DFT results

La3AlO6 (space group Cmc2_1, #36), free carriers (electrons) by r2SCAN with spin–orbit coupling -> Seebeck coefficient at 900 K (doping 1e+18 per cm³) -774 μV/K, Seebeck coefficient at 900 K (doping 1e+19 per cm³) -575 μV/K, Seebeck coefficient at 900 K (doping 1e+20 per cm³) -378 μV/K, Seebeck coefficient at 900 K (doping 1e+21 per cm³) -184 μV/K
KAlAs2O7 (space group P-1, #2), free carriers (electrons) by HSE06 with spin–orbit coupling -> Seebeck coefficient at 900 K (doping 1e+18 per cm³) -546 μV/K, Seebeck coefficient at 900 K (doping 1e+19 per cm³) -349 μV/K, Seebeck coefficient at 900 K (doping 1e+20 per cm³) -166 μV/K
Li2SrTa2O7 (space group I4/mmm), holes by r2SCAN with spin–orbit coupling -> Seebeck coefficient at 900 K (doping 1e+18 per cm³) 841 μV/K, Seebeck coefficient at 900 K (doping 1e+19 per cm³) 643 μV/K, Seebeck coefficient at 900 K (doping 1e+20 per cm³) 445 μV/K, Seebeck coefficient at 900 K (doping 1e+21 per cm³) 252 μV/K
BaCu4S3 (space group Cmcm, #63), free carriers (electrons) by r2SCAN with spin–orbit coupling (remark: The undoped crystal's own electrons and holes change the coefficient by 10 μV/K or more up to 10¹⁸ per cm³ at 300 K, up to 10¹⁹ at 600 K and up to 10¹⁹ at 900 K, and the second set's often at heavier doping and lower temperature too. Those values hang on the gap, and on giving electrons and holes the same relaxation time. r2SCAN usually makes a gap too narrow. HSE06 gives these bands a gap of 0.88 eV) -> Seebeck coefficient at 900 K (doping 1e+18 per cm³) -34 μV/K, Seebeck coefficient at 900 K (doping 1e+19 per cm³) -88 μV/K, Seebeck coefficient at 900 K (doping 1e+20 per cm³) -134 μV/K